{"compound": "RuOs3Te4Se4", "space_group": "C2/m, monoclinic", "method": "vdW-DF-cx", "remark": "doubtful: it includes the strain energy of another functional's geometry", "energy of mixing from OsTeSe and RuTeSe in the P2/m structure [meV/atom]": -0.711}